Calculated properties

Formula	Method	Remark	Total thermal conductivity κ_tot at T = 300 K [W/(m·K)]	κel(300 K) [W/(m·K)]	κph at 300 K [W/(m·K)]
Zr67Cu28Al5 metallic glass	r²SCAN	a learned potential made the glass; this method failed its lab check	5.08	4.50	0.58